Calculations on monoclinic Y2Pd3Te3 (Cc, #9) with r2SCAN+rVV10 yield a unit-cell volume (32 atoms) of 812.8 Å³ and a volume per atom of 25.40 Å³.
Calculations on cubic BeFeNiSi (F-43m, #216) with PBEsol yield a unit-cell volume (16 atoms) of 153.0 Å³.
With PET-OMat-S (machine-learned potential), we obtain for cubic Mn2CuGa (F-43m, #216) a unit-cell volume (Z = 4) of 204.2 Å³.
Calculations on rhombohedral K5CuSb2 (R-3m, #166) with r2SCAN+rVV10 yield a unit-cell volume (hexagonal axes, 24 atoms) of 838.1 Å³.
Calculations on fcc Pd with MACE-MPA-0 (machine-learned potential) yield a unit-cell volume (4 atoms) of 62.08 Å³.
With optB88-vdW, we obtain for rhombohedral InGaAl2Se6 (R3, #146) a unit-cell volume (hexagonal axes) of 692.0 Å³ and a number of formula units Z of 3.
With TM, we obtain for orthorhombic tridymite (SiO2) (C2221) a unit-cell volume of 341.8 Å³, a number of formula units Z of 8 and a volume per atom of 14.24 Å³.
Calculations on tetragonal NaGdO2 (I41/amd, #141) with r²SCAN yield a unit-cell volume of 226.6 Å³ and a number of atoms in the cell of 16.
Calculations on cubic Ti6RhGa (F4132, #210) with r²SCAN yield a unit-cell volume of 1016 Å³ and a number of atoms in the cell of 64.
Calculations on tetragonal SnSi4Ge5 (I-4, #82) with PET-OMAD-S (machine-learned potential) yield a unit-cell volume of 448.7 Å³, a number of formula units Z of 2 and a volume per atom of 22.44 Å³.
With r²SCAN, we obtain for rhombohedral YCrO3 (R-3c, #167) (remark: not the ground state) a unit-cell volume (hexagonal axes, 30 atoms) of 328.1 Å³.
Calculations on tetragonal CaB2Te4 (I4/m, #87) with PBEsol yield a unit-cell volume (14 atoms) of 372.7 Å³.
Calculations on monoclinic Si5GeSb8 (Pm, #6) with PET-OMAD-S (machine-learned potential) yield a unit-cell volume (14 atoms) of 438.3 Å³.
Calculations on tetragonal HfZr2GeO8 (I-4, #82) with MACE-MPA-0 (machine-learned potential) yield a unit-cell volume (Z = 2) of 270.6 Å³.
With PBEsol, we obtain for hexagonal Sc4SnBiN2 (P-6m2, #187) a unit-cell volume of 135.2 Å³, a number of atoms in the cell of 8 and a volume per atom of 16.89 Å³.
With r2SCAN+rVV10, we obtain for monoclinic Tl4TeS (C2/c, #15) a unit-cell volume of 746.2 Å³, a number of atoms in the cell of 24 and a volume per atom of 31.09 Å³.
Calculations on scheelite LuNbO4 (I41/a) with PBEsol yield a unit-cell volume of 280.9 Å³ and a number of formula units Z of 4.
With r²SCAN, we obtain for In5Sn24Sb5 (F-43m) a unit-cell volume (136 atoms) of 5520 Å³.
Calculations on pyrite-type PtP2 (Pa-3) with PBEsol yield a unit-cell volume (12 atoms) of 185.4 Å³ and a volume per atom of 15.45 Å³.
Calculations on trigonal GaSi2HS (P3m1, #156) with r2SCAN+rVV10 yield a unit-cell volume (Z = 1) of 95.97 Å³.
Calculations on galaxite (MnAl2O4) with r²SCAN yield a unit-cell volume (56 atoms) of 550.5 Å³.
With r2SCAN+rVV10, we obtain for monoclinic Ba6IrSb2 (P21/c, #14) a unit-cell volume (Z = 2) of 789.1 Å³.
Calculations on tetragonal KYCo2O6 (P4/mmm, #123) with SevenNet-0 (machine-learned potential) yield a unit-cell volume of 112.6 Å³ and a number of formula units Z of 1.
With r2SCAN+D4, we obtain for tetragonal Cs2GaCl5 (I4mm, #107) a unit-cell volume of 543.0 Å³ and a number of atoms in the cell of 16.
With LDA, we obtain for tetragonal YAuZnAl2 (I4mm, #107) a unit-cell volume (10 atoms) of 181.1 Å³.
With r2SCAN+rVV10, we obtain for rhombohedral Bi8Se9 (R-3m, #166) a unit-cell volume (hexagonal axes, Z = 3) of 1518 Å³.
Calculations on monoclinic Pb4Sn2Te3Se3 (C2/m, #12) with PET-OMat-S (machine-learned potential) yield a unit-cell volume of 765.7 Å³ and a number of formula units Z of 2.
Calculations on B2 ScCu (Pm-3m, #221) with r²SCAN yield a unit-cell volume of 33.90 Å³, a number of atoms in the cell of 2 and a volume per atom of 16.95 Å³.
With PBE, we obtain for sinoite (Si2N2O) a unit-cell volume (Z = 4) of 243.5 Å³.
With PBE, we obtain for tetragonal Ba2SrNb3O9 (P4/mmm, #123) a unit-cell volume of 206.8 Å³ and a number of formula units Z of 1.
Calculations on U2O2Cl5 (Cmmm) with r²SCAN yield a unit-cell volume (18 atoms) of 482.7 Å³.
Calculations on hexagonal Mg2HfB6 (P6/mmm, #191) with r2SCAN+rVV10 yield a unit-cell volume of 87.48 Å³ and a number of formula units Z of 1.